Simulation summary

ThGeOTe2 (P4/nmm)
functional: r2SCAN+rVV10
cell volume: 244.9 Å³
number of atoms in the cell: 10
volume per atom: 24.49 Å³

PtTe2 (P-3m1)
functional: PBE+D3(BJ)
volume of the unit cell (3 atoms): 72.26 Å³
volume per atom: 24.09 Å³

In2SbP (I-42d)
functional: HSE06
volume of the conventional unit cell: 479.4 Å³
number of formula units Z: 4

IrPt3Sn8 (Pm-3m)
functional: MACE-MPA-0 (machine-learned potential)
unit-cell volume: 275.9 Å³
number of atoms in the cell: 12

InGaAl2S6 (R3)
functional: LDA
unit cell volume (hexagonal axes): 540.6 Å³
number of formula units Z: 3

K3La2O4 (P-3m1)
functional: r²SCAN
unit cell volume: 200.2 Å³
number of atoms in the cell: 9

SiTe2 (P21/c)
functional: r2SCAN+rVV10
unit cell volume (Z = 12): 1178 Å³

Cu5CoPd3Pt (Pmm2)
functional: MACE-MPA-0 (machine-learned potential)
volume of the conventional unit cell: 134.2 Å³
number of formula units Z: 1

PtSeS (R3m)
functional: r2SCAN+rVV10
cell volume (hexagonal axes): 190.3 Å³
number of formula units Z: 3

Ir2CoPdSi2 (P3m1)
functional: PBEsol
volume of the unit cell (12 atoms): 155.4 Å³

LiAl(SO4)2 (P3)
functional: r²SCAN
conventional cell volume: 193.2 Å³
number of atoms in the cell: 12
volume per atom: 16.10 Å³

CuSe2 (P63/mmc)
functional: PET-OMAD-S (machine-learned potential)
cell volume: 121.3 Å³
number of formula units Z: 2
volume per atom: 20.22 Å³

monoclinic Ga2S3
functional: PET-OMAD-S (machine-learned potential)
cell volume V (Z = 4): 426.6 Å³

HfFe2B2 (I4/mmm)
functional: MACE-MPA-0 (machine-learned potential)
unit cell volume: 103.8 Å³
number of atoms in the cell: 10
volume per atom: 10.38 Å³

Na2Ti6O13 (C2/m)
functional: B3LYP
volume of the unit cell (42 atoms): 520.0 Å³
volume per atom: 12.38 Å³

rhombohedral LaFeO3 (R-3c)
functional: r²SCAN
cell volume V (hexagonal axes): 366.5 Å³
number of formula units Z: 6
volume per atom: 12.22 Å³

YTiO3 (Cc)
functional: r2SCAN+U
cell volume V: 243.4 Å³
number of atoms in the cell: 20

ordered In0.4Ga0.6As0.6Sb0.4 (R3m)
functional: HSE06
conventional cell volume (hexagonal axes, 30 atoms): 828.1 Å³

TaSn4S5Se5 (Cm)
functional: rVV10
unit cell volume: 756.4 Å³
number of formula units Z: 2
volume per atom: 25.21 Å³

Sr3Al2O6 (I4/mmm)
functional: r2SCAN+D4
unit cell volume (22 atoms): 281.6 Å³

ordered Hg0.75Zn0.25Se0.5S0.5 (Pm)
functional: Stillinger-Weber (force field)
unit-cell volume (8 atoms): 201.8 Å³
volume per atom: 25.22 Å³

ordered PtNiGe0.5Si0.5 (P4mm)
functional: r2SCAN-L
unit cell volume: 80.27 Å³
number of atoms in the cell: 6

ScSr2NbO6 (P4/mmm)
functional: r²SCAN
unit-cell volume: 133.1 Å³
number of formula units Z: 1
volume per atom: 13.31 Å³

YPt3B (R-3m)
functional: PET-OMat-S (machine-learned potential)
volume of the conventional unit cell (hexagonal axes): 245.2 Å³
number of atoms in the cell: 15
volume per atom: 16.34 Å³